First-principles data

DFT-r2SCAN run on orthorhombic K2WAs2 [Ibam] finished: cell volume (20 atoms) = 606.8 Å³
DFT-PBE run on hexagonal MgMoO4 (magnesium molybdate) [P6422] finished: cell volume (18 atoms) = 391.1 Å³, volume per atom = 21.73 Å³
N12-SX run on rhombohedral YTlSTe [R3m] finished: cell volume (hexagonal axes) = 373.8 Å³, number of atoms in the cell = 12
DFT-PBEsol run on anti-La2O3-type magnesium nitride finished: cell volume (5 atoms) = 57.52 Å³